r²SCAN gives Zr3B4C [R-3m] a r2SCAN resistivity of a square wire of width 8 nm at 300 K of 34.6 μΩ·cm.

r²SCAN predicts that CaAg5 [P6/mmm] has a r2SCAN resistivity of a square wire of width 8 nm at 300 K of 12.2 μΩ·cm.